Calculated properties

When BaCa(CO3)2 (barium calcium carbonate) (P321) is calculated with HSE06, the optical permittivity ε_opt is 2.61, the real part of the refractive index is 1.62, the optical anisotropy Δn is 0.140, the below-bandgap Fresnel reflectance is 0.056 and the electronic polarisability is 11.1 Å³ per formula unit. When it is measured, the refractive index is 1.672 (paralstonite, at 589 nm, in the basal plane).

When ZnGaAlTe4 (I-4) is calculated with r2SCAN and r2SCAN+rVV10, the optical permittivity ε_opt is 8.15, the phonon contribution to the static permittivity is 2.41, the real part of the refractive index is 2.85, the optical anisotropy Δn is 0.019, the below-bandgap Fresnel reflectance is 0.231 and the electronic polarisability is 35.7 Å³ per formula unit.

We ran HSE06 on Pb5I2F8 (R3m) and found that its optical permittivity ε_opt is 4.23, its real part of the refractive index is 2.06, its optical anisotropy Δn is 0.033, its below-bandgap Fresnel reflectance is 0.120 and its electronic polarisability is 36.9 Å³ per formula unit.

When Ag3Hf2F14 (P-1) is calculated with HSE06, the optical permittivity ε_opt is 2.71, the real part of the refractive index is 1.65, the optical anisotropy Δn is 0.183, the below-bandgap Fresnel reflectance is 0.060 and the electronic polarisability is 24.4 Å³ per formula unit.

When MgRhF6 (P312) is calculated with HSE06, the optical permittivity ε_opt is 2.63, the real part of the refractive index is 1.62, the optical anisotropy Δn is 0.022, the below-bandgap Fresnel reflectance is 0.056 and the electronic polarisability is 7.80 Å³ per formula unit.

We ran r2SCAN+U and HSE06 on Rb2NaMnO4 (P21/m) and found that its optical permittivity ε_opt is 2.77, its phonon contribution to the static permittivity is 4.92, its real part of the refractive index is 1.67, its optical anisotropy Δn is 0.028, its below-bandgap Fresnel reflectance is 0.062 and its electronic polarisability is 12.3 Å³ per formula unit.

We ran r2SCAN on SrLaMnN4 (P21/m) and found that its optical permittivity ε_opt is 5.93, its phonon contribution to the static permittivity is 12.3, its real part of the refractive index is 2.43, its optical anisotropy Δn is 0.265, its below-bandgap Fresnel reflectance is 0.174 and its electronic polarisability is 16.3 Å³ per formula unit.

When C4H12O14P2Zn (P-1) is calculated with HSE06, the optical permittivity ε_opt is 2.35, the real part of the refractive index is 1.53, the optical anisotropy Δn is 0.078, the below-bandgap Fresnel reflectance is 0.044 and the electronic polarisability is 22.4 Å³ per formula unit.

We ran HSE06 on KCrF6 (R-3) and found that its optical permittivity ε_opt is 2.41, its real part of the refractive index is 1.55, its optical anisotropy Δn is 0.017, its below-bandgap Fresnel reflectance is 0.047 and its electronic polarisability is 8.42 Å³ per formula unit.

We ran HSE06 on SrMg2MoN4 (Pmn21) and found that its optical permittivity ε_opt is 4.81, its real part of the refractive index is 2.19, its optical anisotropy Δn is 0.038, its below-bandgap Fresnel reflectance is 0.140 and its electronic polarisability is 15.6 Å³ per formula unit.

We ran HSE06 on Y4TiO4Se4 (C2/m) and found that its optical permittivity ε_opt is 6.67, its real part of the refractive index is 2.58, its optical anisotropy Δn is 0.631, its below-bandgap Fresnel reflectance is 0.195 and its electronic polarisability is 38.8 Å³ per formula unit.

When LiCdPO4 (Pna21) is calculated with r2SCAN, the optical permittivity ε_opt is 2.89, the phonon contribution to the static permittivity is 6.30, the real part of the refractive index is 1.70, the optical anisotropy Δn is 0.033, the below-bandgap Fresnel reflectance is 0.067 and the electronic polarisability is 7.48 Å³ per formula unit.